{"compound": "PbInBr3", "space_group": "Cmcm", "system": "point defect H_i", "method": "r²SCAN+rVV10, against HSE06's band edges", "donor energy level below the bottom of the conduction band [eV]": 1.23, "Hi acceptor level above the VBM [eV]": 1.38, "ionisation energy of the defect's deepest level with respect to the closer band edge [eV]": 1.23}